DFT results

lithium trihydrogen selenite (Pc) by DFT-r2SCAN (remark: signs depend on the cell's orientation) → piezoelectric strain coefficient (d31) 0.4 pC/N, piezoelectric strain coefficient (d32) -1.7 pC/N, piezoelectric strain coefficient (d33) 1.5 pC/N, piezoelectric strain coefficient (d35) -7.2 pC/N
bismuth scandate (R3m) by DFT-r2SCAN (remark: signs depend on the cell's orientation) → piezoelectric strain coefficient (d15) 61.9 pC/N, piezoelectric strain coefficient (d22) -8.7 pC/N, piezoelectric strain coefficient (d31) 3.5 pC/N, piezoelectric strain coefficient (d33) 6.3 pC/N
K3Na2LiTeO6 (Cc) by DFT-r2SCAN (remark: signs depend on the cell's orientation) → piezoelectric strain coefficient (d31) -1.1 pC/N, piezoelectric strain coefficient (d32) -4.5 pC/N, piezoelectric strain coefficient (d33) 8.5 pC/N, piezoelectric strain coefficient (d35) -2.8 pC/N
ZnGa2Te3Se (P1) by r2SCAN+rVV10 and r2SCAN (remark: signs depend on the cell's orientation) → piezoelectric strain coefficient (d31) -0.1 pC/N, piezoelectric strain coefficient (d32) 1.1 pC/N, piezoelectric strain coefficient (d33) -1.0 pC/N, piezoelectric strain coefficient (d34) 0.6 pC/N, piezoelectric strain coefficient (d35) 0.1 pC/N, piezoelectric strain coefficient (d36) -1.9 pC/N
ordered Zr0.5Ti0.5S3 (Pm) by r2SCAN+rVV10 and r2SCAN (remark: signs depend on the cell's orientation) → piezoelectric strain coefficient (d31) -0.4 pC/N, piezoelectric strain coefficient (d32) 0.0 pC/N, piezoelectric strain coefficient (d33) 1.6 pC/N, piezoelectric strain coefficient (d35) -0.1 pC/N
LiNbO3-type nickel titanate by r2SCAN+U and HSE06 (remark: signs depend on the cell's orientation) → piezoelectric strain coefficient (d15) 30.1 pC/N, piezoelectric strain coefficient (d22) 6.0 pC/N, piezoelectric strain coefficient (d31) 0.2 pC/N, piezoelectric strain coefficient (d33) 4.8 pC/N
ordered Mg0.2Zn0.8Se (P3m1) by DFT-r2SCAN (remark: signs depend on the cell's orientation) → piezoelectric strain coefficient (d15) 4.4 pC/N, piezoelectric strain coefficient (d22) 1.0 pC/N, piezoelectric strain coefficient (d31) 0.9 pC/N, piezoelectric strain coefficient (d33) -1.3 pC/N
YAgCr2O8 (I-4) by DFT-r2SCAN (remark: signs depend on the cell's orientation) → piezoelectric strain coefficient (d14) -0.1 pC/N, piezoelectric strain coefficient (d15) 0.7 pC/N, piezoelectric strain coefficient (d31) 0.1 pC/N, piezoelectric strain coefficient (d36) 3.2 pC/N
ordered Mg0.75Hg0.25Te (P-43m) by r2SCAN+rVV10 and r2SCAN (remark: signs depend on the cell's orientation) → piezoelectric strain coefficient (d14) 7.2 pC/N
Ag3InF8 (P1) by PBEsol+U (remark: signs depend on the cell's orientation) → piezoelectric strain coefficient (d21) 4.4 pC/N, piezoelectric strain coefficient (d22) -5.4 pC/N, piezoelectric strain coefficient (d23) 0.8 pC/N, piezoelectric strain coefficient (d24) -2.8 pC/N, piezoelectric strain coefficient (d25) 3.3 pC/N, piezoelectric strain coefficient (d26) -0.2 pC/N
Cd2Sn2SbP3 (C2) by r2SCAN+rVV10 and r2SCAN (remark: signs depend on the cell's orientation) → piezoelectric strain coefficient (d34) -0.9 pC/N, piezoelectric strain coefficient (d36) -1.4 pC/N
zinc oxide (P3m1) by DFT-r2SCAN (remark: signs depend on the cell's orientation) → piezoelectric strain coefficient (d15) 11.5 pC/N, piezoelectric strain coefficient (d22) 3.1 pC/N, piezoelectric strain coefficient (d31) 4.4 pC/N, piezoelectric strain coefficient (d33) -8.8 pC/N
AgCrTeO6 (Cc) by r2SCAN and HSE06 (remark: signs depend on the cell's orientation) → piezoelectric strain coefficient (d11) 3.0 pC/N, piezoelectric strain coefficient (d12) -1.9 pC/N, piezoelectric strain coefficient (d13) -0.9 pC/N, piezoelectric strain coefficient (d15) -0.1 pC/N, piezoelectric strain coefficient (d24) 1.0 pC/N, piezoelectric strain coefficient (d26) -4.4 pC/N
BaCu(SeO3)2 (Pmn2_1) by r2SCAN and HSE06 (remark: signs depend on the cell's orientation) → piezoelectric strain coefficient (d15) 3.3 pC/N, piezoelectric strain coefficient (d24) -2.0 pC/N, piezoelectric strain coefficient (d31) 7.0 pC/N, piezoelectric strain coefficient (d32) -6.2 pC/N, piezoelectric strain coefficient (d33) -5.6 pC/N
Ho2Be2SiO7 (P-421m) by DFT-r2SCAN (remark: signs depend on the cell's orientation) → piezoelectric strain coefficient (d14) 6.5 pC/N, piezoelectric strain coefficient (d36) 3.2 pC/N
CuMnInTe3 (Cm) by r2SCAN+rVV10 and PBEsol+U (remark: signs depend on the cell's orientation) → piezoelectric strain coefficient (d11) -0.3 pC/N, piezoelectric strain coefficient (d12) -0.3 pC/N, piezoelectric strain coefficient (d13) 0.1 pC/N, piezoelectric strain coefficient (d15) 2.1 pC/N, piezoelectric strain coefficient (d24) 0.2 pC/N, piezoelectric strain coefficient (d26) -1.6 pC/N
Ag2HgGeSe2S2 (C2) by r2SCAN+rVV10 and r2SCAN (remark: signs depend on the cell's orientation) → piezoelectric strain coefficient (d14) 12.4 pC/N, piezoelectric strain coefficient (d16) -11.5 pC/N, piezoelectric strain coefficient (d21) -2.5 pC/N, piezoelectric strain coefficient (d22) 4.6 pC/N, piezoelectric strain coefficient (d23) 4.2 pC/N, piezoelectric strain coefficient (d25) 29.7 pC/N
ordered Mg0.5Hg0.5S (Pna2_1) by DFT-r2SCAN (remark: signs depend on the cell's orientation) → piezoelectric strain coefficient (d15) -20.1 pC/N, piezoelectric strain coefficient (d24) -17.2 pC/N, piezoelectric strain coefficient (d31) -5.8 pC/N, piezoelectric strain coefficient (d32) -5.6 pC/N, piezoelectric strain coefficient (d33) 10.2 pC/N
indium monosulfide (R3m) by r2SCAN+rVV10 and r2SCAN (remark: signs depend on the cell's orientation) → piezoelectric strain coefficient (d15) 3.9 pC/N, piezoelectric strain coefficient (d22) 0.2 pC/N, piezoelectric strain coefficient (d31) 0.3 pC/N, piezoelectric strain coefficient (d33) -0.9 pC/N
Ti3Pt4Bi2Sb2 (I-42m) by DFT-r2SCAN (remark: signs depend on the cell's orientation) → piezoelectric strain coefficient (d14) -7.2 pC/N, piezoelectric strain coefficient (d36) -6.1 pC/N
Zn2SnSiAs4 (I-42m) by DFT-r2SCAN (remark: signs depend on the cell's orientation) → piezoelectric strain coefficient (d14) 1.9 pC/N, piezoelectric strain coefficient (d36) -0.7 pC/N
FeW3(PO4)6 (P1) by r2SCAN+U and HSE06 (remark: signs depend on the cell's orientation) → piezoelectric strain coefficient (d11) 0.4 pC/N, piezoelectric strain coefficient (d12) -0.9 pC/N, piezoelectric strain coefficient (d13) -1.3 pC/N, piezoelectric strain coefficient (d14) 0.3 pC/N, piezoelectric strain coefficient (d15) 4.2 pC/N, piezoelectric strain coefficient (d16) -1.9 pC/N
CuZnGaSe3 (Cm) by DFT-r2SCAN (remark: signs depend on the cell's orientation) → piezoelectric strain coefficient (d31) 0.0 pC/N, piezoelectric strain coefficient (d32) 0.3 pC/N, piezoelectric strain coefficient (d33) 0.0 pC/N, piezoelectric strain coefficient (d35) 0.0 pC/N
CoMnCr2O6 (R3) by r2SCAN+U and HSE06 (remark: signs depend on the cell's orientation) → piezoelectric strain coefficient (d11) 1.1 pC/N, piezoelectric strain coefficient (d14) 1.5 pC/N, piezoelectric strain coefficient (d15) 1.5 pC/N, piezoelectric strain coefficient (d22) 0.2 pC/N, piezoelectric strain coefficient (d31) 0.6 pC/N, piezoelectric strain coefficient (d33) -0.5 pC/N
ZnInAlTeSe3 (P1) by r2SCAN+rVV10 and r2SCAN (remark: signs depend on the cell's orientation) → piezoelectric strain coefficient (d11) -1.3 pC/N, piezoelectric strain coefficient (d12) 0.2 pC/N, piezoelectric strain coefficient (d13) 0.8 pC/N, piezoelectric strain coefficient (d14) 4.7 pC/N, piezoelectric strain coefficient (d15) 1.3 pC/N, piezoelectric strain coefficient (d16) -0.2 pC/N
sodium peroxide (P-62m) by DFT-r2SCAN (remark: signs depend on the cell's orientation) → piezoelectric strain coefficient (d11) -2.4 pC/N
Zn2FeWO6 (P1) by r2SCAN+U and HSE06 (remark: signs depend on the cell's orientation) → piezoelectric strain coefficient (d21) 0.9 pC/N, piezoelectric strain coefficient (d22) -0.6 pC/N, piezoelectric strain coefficient (d23) 0.5 pC/N, piezoelectric strain coefficient (d24) 6.9 pC/N, piezoelectric strain coefficient (d25) 0.6 pC/N, piezoelectric strain coefficient (d26) 3.4 pC/N
Sb2O2(CO3) (Cm) by r2SCAN+rVV10 and r2SCAN (remark: signs depend on the cell's orientation) → piezoelectric strain coefficient (d31) 5.9 pC/N, piezoelectric strain coefficient (d32) -7.2 pC/N, piezoelectric strain coefficient (d33) 52.0 pC/N, piezoelectric strain coefficient (d35) -32.2 pC/N
MgHg2S3 (Cmc21) by r2SCAN+rVV10 and r2SCAN (remark: signs depend on the cell's orientation) → piezoelectric strain coefficient (d15) -27.7 pC/N, piezoelectric strain coefficient (d24) -24.9 pC/N, piezoelectric strain coefficient (d31) -7.3 pC/N, piezoelectric strain coefficient (d32) -8.3 pC/N, piezoelectric strain coefficient (d33) 13.8 pC/N
Ag4CdSi2S7 (Cc) by DFT-r2SCAN (remark: signs depend on the cell's orientation) → piezoelectric strain coefficient (d31) 6.0 pC/N, piezoelectric strain coefficient (d32) -1.6 pC/N, piezoelectric strain coefficient (d33) -6.8 pC/N, piezoelectric strain coefficient (d35) 16.5 pC/N
K3B3O4(OH)4·2H2O (Cmc2_1) by DFT-r2SCAN (remark: signs depend on the cell's orientation) → piezoelectric strain coefficient (d15) -15.1 pC/N, piezoelectric strain coefficient (d24) -13.5 pC/N, piezoelectric strain coefficient (d31) -3.6 pC/N, piezoelectric strain coefficient (d32) -1.8 pC/N, piezoelectric strain coefficient (d33) 6.7 pC/N
IrSi3As2 (P1) by DFT-r2SCAN (remark: signs depend on the cell's orientation) → piezoelectric strain coefficient (d21) 0.4 pC/N, piezoelectric strain coefficient (d22) -0.6 pC/N, piezoelectric strain coefficient (d23) 0.2 pC/N, piezoelectric strain coefficient (d24) 0.5 pC/N, piezoelectric strain coefficient (d25) -0.1 pC/N, piezoelectric strain coefficient (d26) -0.3 pC/N